V2WP3 (Pmc21) by DFT-r2SCAN → NN V–P separation 2.31 angstrom, NN W–P separation 2.47 angstrom
BiZnCrO5 (P21/c) by r²SCAN+U → NN Cr–O separation 1.66 angstrom, NN Zn–O separation 1.98 angstrom, NN Bi–O separation 2.19 angstrom
K2MoB2O6 (P-1) by r²SCAN+U → NN B–O separation 1.37 angstrom, NN Mo–O separation 2.01 angstrom, NN K–O separation 2.72 angstrom
BaPdZn (P63/mmc) by DFT-r2SCAN → NN Pd–Zn separation 2.58 angstrom, NN Ba–Pd separation 3.46 angstrom
CsNp(AsO4)2 (P-3) by r²SCAN+U → NN As–O separation 1.63 angstrom, NN Np–O separation 2.14 angstrom, NN Cs–O separation 3.25 angstrom
In4ZnY5 (P4/mmm) by DFT-r2SCAN → NN Y–Zn separation 3.07 angstrom, NN Y–In separation 3.24 angstrom
Ga2Pd2Ce (P4/nmm) by DFT-r2SCAN → NN Pd–Ga separation 2.49 angstrom, NN Ce–Pd separation 3.30 angstrom
CdIn2Br2Cl2 (C2/m) by r²SCAN+rVV10 → NN Cd–Cl separation 2.64 angstrom, NN Cd–Br separation 2.78 angstrom, NN In–Cl separation 2.93 angstrom
V2Cr3CsSe8 (C2/m) by DFT-r2SCAN → NN V–Se separation 2.42 angstrom, NN Cr–Se separation 2.49 angstrom, NN Cs–Se separation 3.58 angstrom
RbCr3O5 (C2/m) by r²SCAN+U → NN Cr–O separation 1.93 angstrom, NN Rb–O separation 2.78 angstrom
Pa2NiLiS5 (Cmc2_1) by DFT-r2SCAN → NN Ni–S separation 2.14 angstrom, NN Li–S separation 2.52 angstrom, NN Pa–S separation 2.71 angstrom
Sc2PbSe4 (Pnma) by r²SCAN+rVV10 → NN Sc–Se separation 2.66 angstrom, NN Pb–Se separation 3.09 angstrom